Simulation summary

At the r2SCAN level, ScZr2NbO (P4/mmm) shows an energy above hull of 109 meV/atom, a cohesive energy of 6.12 eV/atom, a states at Fermi level of 0.62 per eV per atom, an unenhanced Sommerfeld coefficient of 7.30 mJ/(mol K²) and a density of 6.31 g/cm³.

According to r²SCAN+rVV10, Sr4Au2Bi5 (P2/m) has an energy above hull of 128 meV/atom, a cohesive energy of 3.27 eV/atom, a states at Fermi level of 0.40 per eV per atom, an unenhanced Sommerfeld coefficient of 10.3 mJ/(mol K²), a density of 8.69 g/cm³ and a formation energy with spin-orbit coupling of -0.727 eV/atom.

At the r2SCAN level, LaAu2Al3 (C2/m) shows an energy above hull of 33 meV/atom, a cohesive energy of 4.32 eV/atom, a states at Fermi level of 0.32 per eV per atom, an unenhanced Sommerfeld coefficient of 4.50 mJ/(mol K²), a density of 8.48 g/cm³ and a formation energy with spin-orbit coupling of -0.755 eV/atom.

At the r2SCAN level, CaYPd4 (F-43m) shows an energy above hull of 54 meV/atom, a cohesive energy of 4.53 eV/atom, a states at Fermi level of 0.60 per eV per atom, an unenhanced Sommerfeld coefficient of 8.46 mJ/(mol K²) and a density of 8.21 g/cm³.